formula  symmetry  theory  remark  net moment per formula unit [μB]
LiHgGaTe3  C2221  r²SCAN+rVV10  -  0.00
Ti2Al3C4  P63/mmc  r2SCAN  -  0.00
Co2Ni3PtCu8  C2  r2SCAN  another spin order may be lower  4.93
Sc2O2(SO4)  P-4  PBE0  -  0.00
TiAuAg2  I4/mmm  HSE06  doubtful: it relaxed to a cell whose proportions differ from the given one's by over 8%; another spin order may be lower  1.78
CsNpTaO6  Imma  r²SCAN+U  -  0.00
K2BrF8  C2/m  r2SCAN  -  1.00
Pb2FeNbO6  P4/mmm  revTPSS  another spin order may be lower  3.86